Calculated properties

We ran r²SCAN+rVV10 on HfTiPtS6 (P3m1) and found that its conventional cell volume is 182.4 Å³ and its number of atoms in the cell is 9. When NH$_2$F$_7$ (Cmm2, No. 35) is calculated with r²SCAN+rVV10, the volume of the unit cell (Z = 2) is 215.0 Å³. We ran GGA-PBE on AlB2-type ZrB$_2$ and found that its unit cell volume is 30.85 Å³ and its number of atoms in the cell is 3. When NaMn$_2$AsSe (P3m1, No. 156) is calculated with r²SCAN, the unit-cell volume is 110.5 Å³ and the number of formula units Z is 1. We ran MACE-MPA-0 (machine-learned potential) on Fe2BiAlO6 (No. 146) and found that its conventional cell volume (hexagonal axes) is 344.8 Å³ and its number of formula units Z is 3. We ran r²SCAN on Ca$_4$Nb$_2$Se$_9$ (calcium niobium selenide) (P6$_3$/m, No. 176) and found that its volume of the unit cell (Z = 2) is 842.2 Å³ and its volume per atom is 28.07 Å³. We ran r²SCAN+rVV10 on CuAlSeS (I2$_1$2$_1$2$_1$, No. 24) and found that its volume of the conventional unit cell (Z = 4) is 315.4 Å³. When Sc6IrAs2 (P-62m) is calculated with r²SCAN, the unit cell volume is 182.3 Å³, the number of formula units Z is 1 and the volume per atom is 20.26 Å³. When Ta4Nb3W (P4/mmm) is calculated with GGA-PBEsol, the cell volume V (Z = 1) is 138.4 Å³. We ran r²SCAN on BaLa5S8 (I-4) and found that its unit-cell volume is 694.8 Å³, its number of formula units Z is 2 and its volume per atom is 24.82 Å³. We ran r²SCAN on SrReO$_3$ (strontium rhenium oxide) (C2/m, No. 12) and found that its cell volume V is 306.1 Å³ and its number of formula units Z is 4. When MgCu$_6$Ga$_6$ intermetallic (Immm, No. 71) is calculated with r²SCAN, the unit cell volume (26 atoms) is 365.6 Å³. When Cu$_6$Zn$_5$Al intermetallic (Cmmm, No. 65) is calculated with GGA-PBEsol, the cell volume is 297.1 Å³, the number of formula units Z is 2 and the volume per atom is 12.38 Å³. When MnFe$_5$Al$_6$ intermetallic (Cmmm, No. 65) is calculated with r²SCAN, the unit cell volume (Z = 2) is 311.0 Å³. When Nb$_2$TiAlC$_2$ (niobium titanium aluminum carbide) (P6$_3$mc, No. 186) is calculated with r²SCAN, the volume of the conventional unit cell (12 atoms) is 159.3 Å³. We ran GGA-PBEsol on Ba$_2$SrIn intermetallic (I-4, No. 82) and found that its conventional cell volume (32 atoms) is 1455 Å³.